| crystal | symmetry | system | functional | remark | result |
|---|---|---|---|---|---|
| rubidium hexafluorozirconate (Rb2ZrF6) | P-3m1 | electrons | HSE06 + SOC | The electrons are so heavy that they may hop rather than move in bands, which the calculation assumes | thermopower S with 1e+18 carriers/cm³ at 300 K -702 μV K⁻¹; thermopower S with 1e+19 carriers/cm³ at 300 K -505 μV K⁻¹; thermopower S with 1e+20 carriers/cm³ at 300 K -312 μV K⁻¹; thermopower S with 1e+21 carriers/cm³ at 300 K -150 μV K⁻¹ |
| rock-salt RbCl | Fm-3m | electrons | r2SCAN + SOC | - | thermopower S with 1e+18 carriers/cm³ at 300 K -385 μV K⁻¹; thermopower S with 1e+19 carriers/cm³ at 300 K -196 μV K⁻¹; thermopower S with 1e+20 carriers/cm³ at 300 K -60 μV K⁻¹ |
| AuIrSe2 | R-3m | electrons | HSE06 + SOC | - | thermopower S with 1e+18 carriers/cm³ at 300 K -516 μV K⁻¹; thermopower S with 1e+19 carriers/cm³ at 300 K -320 μV K⁻¹; thermopower S with 1e+20 carriers/cm³ at 300 K -141 μV K⁻¹; thermopower S with 1e+21 carriers/cm³ at 300 K -40 μV K⁻¹ |
| Mo2Te3Se | P3m1 | electrons | r2SCAN + SOC | The undoped crystal's own electrons and holes change the coefficient by 10 μV/K or more up to 10¹⁸ per cm³ at 600 K and up to 10¹⁹ at 900 K, and the second set's often at heavier doping and lower temperature too. Those values hang on the gap, and on giving electrons and holes the same relaxation time. r2SCAN usually makes a gap too narrow. HSE06 gives these bands a gap of 0.95 eV | thermopower S with 1e+18 carriers/cm³ at 300 K -549 μV K⁻¹; thermopower S with 1e+19 carriers/cm³ at 300 K -352 μV K⁻¹; thermopower S with 1e+20 carriers/cm³ at 300 K -173 μV K⁻¹; thermopower S with 1e+21 carriers/cm³ at 300 K -68 μV K⁻¹ |
| BaSrTiS4 | P21/m | holes | r2SCAN + SOC | - | thermopower S with 1e+18 carriers/cm³ at 300 K 646 μV K⁻¹; thermopower S with 1e+19 carriers/cm³ at 300 K 447 μV K⁻¹; thermopower S with 1e+20 carriers/cm³ at 300 K 249 μV K⁻¹; thermopower S with 1e+21 carriers/cm³ at 300 K 73 μV K⁻¹ |
| NaSmS2 | R-3m | electrons | r2SCAN + SOC | - | thermopower S with 1e+18 carriers/cm³ at 300 K -531 μV K⁻¹; thermopower S with 1e+19 carriers/cm³ at 300 K -335 μV K⁻¹; thermopower S with 1e+20 carriers/cm³ at 300 K -153 μV K⁻¹; thermopower S with 1e+21 carriers/cm³ at 300 K -42 μV K⁻¹ |
| Ti9SnO20 | C2/m | electrons | r2SCAN + SOC | - | thermopower S with 1e+18 carriers/cm³ at 300 K -721 μV K⁻¹; thermopower S with 1e+19 carriers/cm³ at 300 K -523 μV K⁻¹; thermopower S with 1e+20 carriers/cm³ at 300 K -328 μV K⁻¹; thermopower S with 1e+21 carriers/cm³ at 300 K -147 μV K⁻¹ |
| tellurite (tellurium dioxide) | - | electrons | r2SCAN + SOC | - | thermopower S with 1e+18 carriers/cm³ at 300 K -556 μV K⁻¹; thermopower S with 1e+19 carriers/cm³ at 300 K -359 μV K⁻¹; thermopower S with 1e+20 carriers/cm³ at 300 K -176 μV K⁻¹; thermopower S with 1e+21 carriers/cm³ at 300 K -56 μV K⁻¹ |
| UTiNb2O10 | Fddd | electrons | HSE06 + SOC | The electrons are so heavy that they may hop rather than move in bands, which the calculation assumes | thermopower S with 1e+18 carriers/cm³ at 300 K -793 μV K⁻¹; thermopower S with 1e+19 carriers/cm³ at 300 K -595 μV K⁻¹; thermopower S with 1e+20 carriers/cm³ at 300 K -396 μV K⁻¹; thermopower S with 1e+21 carriers/cm³ at 300 K -196 μV K⁻¹ |
| CaCuScSeS2 | Cmcm | electrons | r2SCAN + SOC | The undoped crystal's own electrons and holes change the coefficient by 10 μV/K or more up to 10¹⁸ per cm³ at 900 K, and the second set's often at heavier doping and lower temperature too. Those values hang on the gap, and on giving electrons and holes the same relaxation time. r2SCAN usually makes a gap too narrow. HSE06 gives these bands a gap of 1.64 eV | thermopower S with 1e+18 carriers/cm³ at 300 K -521 μV K⁻¹; thermopower S with 1e+19 carriers/cm³ at 300 K -325 μV K⁻¹; thermopower S with 1e+20 carriers/cm³ at 300 K -146 μV K⁻¹; thermopower S with 1e+21 carriers/cm³ at 300 K -44 μV K⁻¹ |
| CaSO4·2H2O gypsum | - | electrons | HSE06 + SOC | - | thermopower S with 1e+18 carriers/cm³ at 300 K -413 μV K⁻¹; thermopower S with 1e+19 carriers/cm³ at 300 K -222 μV K⁻¹; thermopower S with 1e+20 carriers/cm³ at 300 K -73 μV K⁻¹ |
| NH4AgMoS4 | I-4 | holes | r2SCAN + SOC | The undoped crystal's own electrons and holes change the coefficient by 10 μV/K or more up to 10¹⁸ per cm³ at 900 K, and the second set's often at heavier doping and lower temperature too. Those values hang on the gap, and on giving electrons and holes the same relaxation time. r2SCAN usually makes a gap too narrow. HSE06 gives these bands a gap of 2.02 eV | thermopower S with 1e+18 carriers/cm³ at 300 K 722 μV K⁻¹; thermopower S with 1e+19 carriers/cm³ at 300 K 524 μV K⁻¹; thermopower S with 1e+20 carriers/cm³ at 300 K 325 μV K⁻¹; thermopower S with 1e+21 carriers/cm³ at 300 K 126 μV K⁻¹ |